compound  space group  functional  remark  result
BaAl2SiS6  P1  r²SCAN  signs depend on the cell's orientation  second-order nonlinear coefficient d31 -2.89 pm/V; second-order nonlinear coefficient d13 -1.72 pm/V; second-order nonlinear coefficient d14 -1.67 pm/V; second-order nonlinear coefficient d32 1.38 pm/V
MgGeF4  C2  r²SCAN  signs depend on the cell's orientation  second-order nonlinear coefficient d22 -1.14 pm/V; second-order nonlinear coefficient d16 -0.29 pm/V; second-order nonlinear coefficient d14 0.21 pm/V; second-order nonlinear coefficient d23 0.12 pm/V